DFT results

tetragonal NdFeSi [P4/nmm] | r2SCAN meta-GGA | maximum atomic-sphere spin moment excluding 4f moments: 2.43 Bohr magnetons